Within DFT-r2SCAN, delafossite CuRhO2 [R-3m] is found to have a frequency of the strongest Raman-active phonon of 657 cm^-1, an area fraction of the most intense Raman line in per cent of 55, a scattering efficiency per unit path length and solid angle of the strongest Raman peak of 3000 ×10⁻⁹ per cm per sr, a Raman scattering efficiency integrated over the whole spectrum of 5400 ×10⁻⁹ per cm per sr and an orientationally averaged clamped-ion permittivity of 9.72.

BaHfGe<sub>2</sub>O<sub>7</sub> [C2] was studied in DFT-r2SCAN, where its frequency of the strongest Raman-active phonon equals 872 cm^-1, its area fraction of the most intense Raman line in per cent equals 17, its scattering efficiency per unit path length and solid angle of the strongest Raman peak equals 61 ×10⁻⁹ per cm per sr, its Raman scattering efficiency integrated over the whole spectrum equals 350 ×10⁻⁹ per cm per sr and its orientationally averaged clamped-ion permittivity equals 3.48.

Within DFT-r2SCAN, the hafnium tin fluoride HfSnF<sub>6</sub> [Fm-3m] is found to have a frequency of the strongest Raman-active phonon of 618 cm^-1, an area fraction of the most intense Raman line in per cent of 60, a scattering efficiency per unit path length and solid angle of the strongest Raman peak of 38 ×10⁻⁹ per cm per sr, a Raman scattering efficiency integrated over the whole spectrum of 62 ×10⁻⁹ per cm per sr and an orientationally averaged clamped-ion permittivity of 2.26.

Hg2SnSiP4 [I-4] was studied in DFT-r2SCAN, where its frequency of the strongest Raman-active phonon equals 302 cm^-1, its area fraction of the most intense Raman line in per cent equals 32, its scattering efficiency per unit path length and solid angle of the strongest Raman peak equals 7000 ×10⁻⁹ per cm per sr, its Raman scattering efficiency integrated over the whole spectrum equals 22000 ×10⁻⁹ per cm per sr and its orientationally averaged clamped-ion permittivity equals 13.20.

Sc4Ti3O12 [P1] was studied in DFT-r2SCAN, where its frequency of the strongest Raman-active phonon equals 108 cm^-1, its area fraction of the most intense Raman line in per cent equals 21, its scattering efficiency per unit path length and solid angle of the strongest Raman peak equals 470 ×10⁻⁹ per cm per sr, its Raman scattering efficiency integrated over the whole spectrum equals 2200 ×10⁻⁹ per cm per sr and its orientationally averaged clamped-ion permittivity equals 5.36.

Within DFT-r2SCAN, BaCu<sub>2</sub>SiS<sub>4</sub> [I222] is found to have a frequency of the strongest Raman-active phonon of 380 cm^-1, an area fraction of the most intense Raman line in per cent of 44, a scattering efficiency per unit path length and solid angle of the strongest Raman peak of 780 ×10⁻⁹ per cm per sr, a Raman scattering efficiency integrated over the whole spectrum of 1800 ×10⁻⁹ per cm per sr and an orientationally averaged clamped-ion permittivity of 5.55.

the calcium mercury oxide CaHgO<sub>2</sub> [R-3m] was studied in DFT-r2SCAN, where its frequency of the strongest Raman-active phonon equals 667 cm^-1, its area fraction of the most intense Raman line in per cent equals 78, its scattering efficiency per unit path length and solid angle of the strongest Raman peak equals 790 ×10⁻⁹ per cm per sr, its Raman scattering efficiency integrated over the whole spectrum equals 1000 ×10⁻⁹ per cm per sr and its orientationally averaged clamped-ion permittivity equals 3.92.